1. manganese indium iodide MnIn5I7 in Cm: r²SCAN+U+rVV10 mean atoms-in-molecules (AIM) charge on Mn 1.15 e, mean atoms-in-molecules (AIM) charge on In 0.61 e, mean atoms-in-molecules (AIM) charge on I -0.60 e
2. La-Au-Sn compound La4Au3Sn in Pmm2: DFT-r2SCAN mean atoms-in-molecules (AIM) charge on La 1.46 e, mean atoms-in-molecules (AIM) charge on Au -1.51 e, mean atoms-in-molecules (AIM) charge on Sn -1.32 e
3. magnesium rhodium germanide Mg2RhGe2 in C2/m: DFT-r2SCAN mean atoms-in-molecules (AIM) charge on Mg 1.60 e, mean atoms-in-molecules (AIM) charge on Rh -1.44 e, mean atoms-in-molecules (AIM) charge on Ge -0.88 e
4. TeSe2 in R-3m: r²SCAN+rVV10 mean atoms-in-molecules (AIM) charge on Te 0.90 e, mean atoms-in-molecules (AIM) charge on Se -0.45 e
5. francium gold sulfide FrAu3S2 in P-3m1: r²SCAN+rVV10 mean atoms-in-molecules (AIM) charge on Fr 0.84 e, mean atoms-in-molecules (AIM) charge on Au 0.03 e, mean atoms-in-molecules (AIM) charge on S -0.47 e
6. Ca7Ge2NbN9 in P21/m: DFT-r2SCAN mean atoms-in-molecules (AIM) charge on Ca 1.48 e, mean atoms-in-molecules (AIM) charge on Ge 1.84 e, mean atoms-in-molecules (AIM) charge on Nb 2.24 e, mean atoms-in-molecules (AIM) charge on N -1.81 e
7. lanthanum iron copper carbide La2FeCuC in P4/mmm: DFT-r2SCAN mean atoms-in-molecules (AIM) charge on La 1.41 e, mean atoms-in-molecules (AIM) charge on Fe -0.02 e, mean atoms-in-molecules (AIM) charge on Cu -1.10 e, mean atoms-in-molecules (AIM) charge on C -1.70 e
8. SrPb2(BO3)2 in P-3: r²SCAN+rVV10 mean atoms-in-molecules (AIM) charge on Sr 1.69 e, mean atoms-in-molecules (AIM) charge on Pb 1.29 e, mean atoms-in-molecules (AIM) charge on B 2.40 e, mean atoms-in-molecules (AIM) charge on O -1.51 e